Calculations on AlBCo3 (space group Pm-3m) with r2SCAN yield a volume of the conventional unit cell (Z = 1) of 52.65 Å³.